At the r2SCAN+D3(BJ) level, a 2D sheet of PtSSe [P-3m1] (number of layers: 3) shows a cleavage energy Ecl of 0.45 J m⁻². According to r2SCAN, the 99Ru Mössbauer spectrum of RuCuGa2 [P4/mmm] has an isomer shift (IS) at the Ru site relative to Ru metal of -0.61 mm/s, a Ru quadrupole coupling constant of -0.07 mm/s, a Ru-site Vzz of -0.89 ×10²¹ V/m² and an EFG asymmetry parameter η at the Ru site of 0.00. At the r2SCAN level, Cu2Ga3Ti [Cmmm] shows a NN Cu–Cu separation of 2.52 Å, a closest Cu–Ga contact distance of 2.60 Å and a closest Ti–Ga contact distance of 2.68 Å. At the r2SCAN, harmonic level, H6SrTa2 [Fd-3m] shows a softest optical mode frequency at the Γ point (r2SCAN, negative for an unstable mode) of -187 cm-1, a max. phonon frequency at q = 0 (r2SCAN, without NAC) of 1830 cm-1, a lowest r2SCAN vibrational frequency among modes that double the unit cell (negative for an imaginary mode) of -357 cm-1, a frequency of the leading phonon instability in r²SCAN (negative, 0 if no mode is unstable) of -357 cm-1 and a max. phonon freq. (r2SCAN) of 1830 cm-1. According to r2SCAN, the 4H-SiC/amorphous Al0.5B0.5O0.91N0.39 interface (remark: a learned potential made the glass) has a ρ (insulator) of 2.321 g/cm^3 and an ε∞ of the gate dielectric of 2.659. At the r2SCAN level, AlCrO6Rh [P4_2nm] (600 K) shows a 50% quantile of the κL-weighted phonon frequency distribution of 97 cm-1 and a 90% quantile of the κL-weighted phonon frequency distribution of 254 cm-1. According to r2SCAN+rVV10 with HSE06 band edges, R-3m NaHoS2(10-14) on I-42d AgAlS2(110) (remark: 4f levels left out) has a valence band lineup (NaHoS2 measured from AgAlS2) of -0.60 eV and a conduction band lineup (NaHoS2 measured from AgAlS2) of -0.68 eV. At the r2SCAN level, Bi2ZnPdO6 [R3] (remark: without LO-TO splitting) shows a highest-frequency Γ mode without LO–TO splitting of 612 cm-1. At the r2SCAN+rVV10 shifted to the HSE06 gap level, KPSe5Ti [C2/m] shows a calculated blueshift of the absorption onset from the bandgap of 0.14 eV, a photon energy hν at the 10 per micron onset of direct absorption of 2.05 eV and an ideal solar cell efficiency η (thickness L = 0.5 μm, direct absorption) of 24.0 %. At the r2SCAN + SOC level, C2H12FeN10O6 [P-1] shows a magnetocrystalline anisotropy constant of 0.19 MJ/m³, a magnetic anisotropy energy (MAE) of 0.33 meV per magnetic atom and a spin part of the magnetisation of 0.17 T. According to r2SCAN, Co3Pd [I4/mmm] (remark: metallic, and in good metals electrons carry most of the heat) has a K/G of 2.41, a longitudinal sound velocity of 5.58 km s⁻¹, a transverse sound velocity of 2.88 km s⁻¹, a Debye sound velocity vD of 3.23 km s⁻¹, a T_Debye of 419 K and an amorphous limit of the lattice thermal conductivity of 1.2 W/m-K. At the r2SCAN + SOC level, holes in InGa3N4 [P3m1] (remark: The undoped crystal's own electrons and holes change the coefficient by 10 μV/K or more up to 10¹⁸ per cm³ at 900 K, and the second set's often at heavier doping and lower temperature too. Those values hang on the gap, and on giving electrons and holes the same relaxation time. r2SCAN usually makes a gap too narrow. HSE06 gives these bands a gap of 1.85 eV) shows a Seebeck coefficient S at T = 600 K and doping concentration 1e+18 cm⁻³ of 690 μV/K, a Seebeck coefficient S at T = 600 K and doping concentration 1e+19 cm⁻³ of 492 μV/K, a Seebeck coefficient S at T = 600 K and doping concentration 1e+20 cm⁻³ of 294 μV/K and a Seebeck coefficient S at T = 600 K and doping concentration 1e+21 cm⁻³ of 98 μV/K. According to r2SCAN+rVV10, amorphous As10In6Te76Se8 (remark: a learned potential made the glass; this method failed its lab check; its conductivities tend to be low) has an Allen-Feldman thermal conductivity at 100 K of 0.133 W/m-K, an Allen-Feldman thermal conductivity at 150 K of 0.137 W/m-K, an Allen-Feldman thermal conductivity at 200 K of 0.138 W/m-K, an Allen-Feldman thermal conductivity at 250 K of 0.139 W/m-K, an Allen-Feldman thermal conductivity at 400 K of 0.140 W/m-K and an Allen-Feldman thermal conductivity at 500 K of 0.140 W/m-K. At the HSE06 level, BaMnWO6 [P312] shows a calculated VBM–CBM gap of 3.73 eV. At the LDA level, CuInGeS4 [I-4] (+3% biaxial strain in the (100) plane, other dimensions held) shows a calculated VBM–CBM gap of 0.92 eV. At the r2SCAN + SOC level, electron carriers in Ag3AsCa2O6 [C2/m] shows a Seebeck coefficient S at T = 600 K and doping concentration 1e+18 cm⁻³ of -504 μV/K, a Seebeck coefficient S at T = 600 K and doping concentration 1e+19 cm⁻³ of -308 μV/K and a Seebeck coefficient S at T = 600 K and doping concentration 1e+20 cm⁻³ of -132 μV/K.